Computed values

We ran r2SCAN+rVV10 on MnAl2O4 spinel [Fd-3m] and found that its computed electronic band gap is 3.17 eV.
We ran r2SCAN+U on monoclinic Tl3WF6 [C2/m] and found that its computed electronic band gap is 1.70 eV.